crystal & space group & method & result \\
\hline
PbSnS$_2$ & No. 59 & GGA-PBEsol & unit cell volume (8 atoms) 196.3 Å³; volume per atom 24.53 Å³ \\
Fe$_{14}$InSi & No. 123 & r²SCAN & unit cell volume 199.2 Å³; number of formula units Z 1 \\
ThZr$_2$H$_7$ & No. 109 & r²SCAN & unit cell volume 386.4 Å³; number of atoms in the cell 40 \\
SrMg$_2$O$_3$ & No. 71 & GGA-PBEsol & unit cell volume 145.9 Å³; number of formula units Z 2 \\